## rhombohedral BFO in #160
r2SCAN+U shifted to the HSE06 gap results
photon energy hν at the 1 per micron onset of direct absorption: 3.89 eV
calculated excess of the optical onset over the energy gap: 0.27 eV
photon energy hν at the 10 per micron onset of direct absorption: 4.13 eV
optical absorption coefficient for vertical transitions at a wavelength of 589 nm: 0.00 per μm
ideal solar cell efficiency for a 0.5 μm thick absorber with direct absorption only: 0.2 %

## K2Zn2BiAs in P-6m2
r2SCAN+rVV10 results
ε2^inter(0.5 eV): 3.8
ε2^inter(0.75 eV): 3.0
ε2^inter(1 eV): 3.5
ε2^inter(1.25 eV): 4.2
ε2^inter(1.5 eV): 3.8
ε2^inter(2 eV): 3.3

## monoclinic RhH2F6 in #15
r2SCAN+rVV10 results
4d orbital population per Rh atom (occupied states): 6.7
mean energy of the filled rhodium 4d states measured from the valence band edge: -3.19 eV
1s orbital population per H atom (occupied states): 0.2
mean energy of the filled hydrogen 1s states measured from the valence band edge: -6.31 eV
2p orbital population per F atom (occupied states): 5.5
mean energy of the filled fluorine 2p states measured from the valence band edge: -3.58 eV

## LiCa2Si3 in Pnnm
hybrid DFT (HSE06) results
calculated VBM–CBM gap: 0.00 eV